First-principles data

Q: What does r²SCAN give for Ga3Nb2Zr3 (P6_3/mcm, No. 193)?
A: The avg. Bader charge (Zr) is 1.15 e, the avg. Bader charge (Nb) is 0.49 e and the avg. Bader charge (Ga) is -1.48 e.

Q: What does r²SCAN give for YCu4Au8 (I4/mmm)?
A: The avg. Bader charge (Y) is 1.95 e, the avg. Bader charge (Cu) is 0.29 e and the avg. Bader charge (Au) is -0.39 e.

Q: What does r2SCAN+U give for Ba2TaWO6 (Fm-3m)?
A: The avg. Bader charge (Ba) is 1.58 e, the avg. Bader charge (Ta) is 2.93 e, the avg. Bader charge (W) is 2.09 e and the avg. Bader charge (O) is -1.36 e.

Task: estimate the r2SCAN+U result for NpGaCs2Br6 (C2/m, No. 12).
Answer: avg. Bader charge (Cs) 0.88 e, avg. Bader charge (Ga) 0.70 e, avg. Bader charge (Np) 1.97 e and avg. Bader charge (Br) -0.74 e

Q: What does r2SCAN+rVV10 give for Tl2Sr2USe6 (C2/m)?
A: The avg. Bader charge (Tl) is 0.57 e, the avg. Bader charge (Sr) is 1.50 e, the avg. Bader charge (U) is 1.99 e and the avg. Bader charge (Se) is -1.02 e.

Task: estimate the r²SCAN result for ErBa2SbO6 (Fm-3m, No. 225).
Answer: avg. Bader charge (Ba) 1.58 e, avg. Bader charge (Er) 2.18 e, avg. Bader charge (Sb) 3.05 e and avg. Bader charge (O) -1.40 e

Q: What does r²SCAN give for Sc3ZrRu (C2/m)?
A: The avg. Bader charge (Sc) is 1.12 e, the avg. Bader charge (Zr) is -0.80 e and the avg. Bader charge (Ru) is -2.57 e.

Task: estimate the r²SCAN result for GaZnNi (Amm2, No. 38).
Answer: avg. Bader charge (Ni) -0.44 e, avg. Bader charge (Zn) 0.20 e and avg. Bader charge (Ga) 0.24 e

Task: estimate the r²SCAN result for InNi4Sr (F-43m, No. 216).
Answer: avg. Bader charge (Sr) 1.18 e, avg. Bader charge (Ni) -0.36 e and avg. Bader charge (In) 0.28 e

Task: estimate the r2SCAN+U result for CoZnP2O7 (P-1, No. 2).
Answer: avg. Bader charge (Zn) 1.45 e, avg. Bader charge (Co) 1.50 e, avg. Bader charge (P) 3.88 e and avg. Bader charge (O) -1.53 e

Q: What does r2SCAN+rVV10 give for PbBa3Br8 (I4/mmm, No. 139)?
A: The avg. Bader charge (Ba) is 1.58 e, the avg. Bader charge (Pb) is 1.29 e and the avg. Bader charge (Br) is -0.75 e.

Task: estimate the r²SCAN result for SnAg2La2 (Immm, No. 71).
Answer: avg. Bader charge (La) 1.35 e, avg. Bader charge (Ag) -0.91 e and avg. Bader charge (Sn) -0.88 e

Q: What does r²SCAN give for Cu2HfY (P4/mmm, No. 123)?
A: The avg. Bader charge (Y) is 1.50 e, the avg. Bader charge (Hf) is 1.40 e and the avg. Bader charge (Cu) is -1.45 e.

Q: What does r2SCAN+U give for Y2CuO4 (I4/mmm)?
A: The avg. Bader charge (Y) is 2.22 e, the avg. Bader charge (Cu) is 1.06 e and the avg. Bader charge (O) is -1.37 e.

Q: What does r²SCAN give for K3NbOHF7 (C2/c, No. 15)?
A: The avg. Bader charge (K) is 0.91 e, the avg. Bader charge (Nb) is 2.99 e, the avg. Bader charge (O) is -1.04 e, the avg. Bader charge (H) is 0.73 e and the avg. Bader charge (F) is -0.77 e.

Q: What does r2SCAN+rVV10 give for HgSr2Br6 (P2_1/c, No. 14)?
A: The avg. Bader charge (Sr) is 1.61 e, the avg. Bader charge (Hg) is 0.73 e and the avg. Bader charge (Br) is -0.66 e.

Task: estimate the r²SCAN result for InAuSr3 (C2/m, No. 12).
Answer: avg. Bader charge (Sr) 1.18 e, avg. Bader charge (Au) -1.72 e and avg. Bader charge (In) -1.81 e

Q: What does r²SCAN give for ZnPt5Fe4 (P4/mmm, No. 123)?
A: The avg. Bader charge (Fe) is 0.80 e, the avg. Bader charge (Pt) is -0.76 e and the avg. Bader charge (Zn) is 0.61 e.

Q: What does r2SCAN+rVV10 give for AlGaBiSe4 (P4/nnc, No. 126)?
A: The avg. Bader charge (Bi) is 0.85 e, the avg. Bader charge (Ga) is 1.07 e, the avg. Bader charge (Al) is 2.22 e and the avg. Bader charge (Se) is -1.03 e.

Q: What does r²SCAN give for Mn12Th (I-4m2, No. 119)?
A: The avg. Bader charge (Th) is 1.47 e and the avg. Bader charge (Mn) is -0.12 e.

Task: estimate the r²SCAN result for SnCu2Ba (R-3m, No. 166).
Answer: avg. Bader charge (Ba) 1.22 e, avg. Bader charge (Cu) -0.34 e and avg. Bader charge (Sn) -0.54 e

Task: estimate the r²SCAN result for Al2Cu3Pd (Fddd, No. 70).
Answer: avg. Bader charge (Pd) -1.76 e, avg. Bader charge (Cu) -0.49 e and avg. Bader charge (Al) 1.61 e

Q: What does r²SCAN give for Sn6NpLa (P4/mmm, No. 123)?
A: The avg. Bader charge (La) is 1.35 e, the avg. Bader charge (Np) is 1.23 e and the avg. Bader charge (Sn) is -0.43 e.

Q: What does r²SCAN give for TiNpNaO6 (P-31c, No. 163)?
A: The avg. Bader charge (Na) is 0.91 e, the avg. Bader charge (Np) is 2.91 e, the avg. Bader charge (Ti) is 2.30 e and the avg. Bader charge (O) is -1.02 e.